[r²SCAN+rVV10 with HSE06 band edges] cubic C (100) deposited on orthorhombic Si2N2O (110): Ev(C) - Ev(Si2N2O) = 1.13 eV, Ec(C) - Ec(Si2N2O) = -0.21 eV
[r²SCAN+rVV10 with HSE06 band edges] tetragonal SrMoO4 (001) deposited on trigonal CaCd2As2 (0001): Ev(SrMoO4) - Ev(CaCd2As2) = -4.56 eV, Ec(SrMoO4) - Ec(CaCd2As2) = -0.287 eV
[r²SCAN+rVV10 with HSE06 band edges] cubic BaSe (100) deposited on tetragonal CaO2 (001): Ev(BaSe) - Ev(CaO2) = 1.70 eV, Ec(BaSe) - Ec(CaO2) = -0.745 eV
[r²SCAN+rVV10 with HSE06 band edges] cubic ScAuSn (100) deposited on cubic GeTe (100): Ev(ScAuSn) - Ev(GeTe) = 0.00265 eV, Ec(ScAuSn) - Ec(GeTe) = -0.123 eV
[r²SCAN+rVV10 with HSE06 band edges] R3m KNO3(11-20) on I-42d CuGaSe2(101), fit 2: Ev(KNO3) - Ev(CuGaSe2) = -2.91 eV, Ec(KNO3) - Ec(CuGaSe2) = 0.777 eV
[r²SCAN+rVV10 with HSE06 band edges] orthorhombic Sr2PdO3 (001) deposited on β-BaCu4S3 (010): Ev(Sr2PdO3) - Ev(BaCu4S3) = -0.70 eV, Ec(Sr2PdO3) - Ec(BaCu4S3) = 0.46 eV
[r²SCAN+rVV10 with HSE06 band edges] cubic MgSe (100) deposited on tetragonal LaCuOSe (102): Ev(MgSe) - Ev(LaCuOSe) = -0.63 eV, Ec(MgSe) - Ec(LaCuOSe) = -0.72 eV
[r²SCAN+rVV10 with HSE06 band edges] P42/mnm SnO2(100) on P42/m PdS(101): Ev(SnO2) - Ev(PdS) = -1.93 eV, Ec(SnO2) - Ec(PdS) = 0.04 eV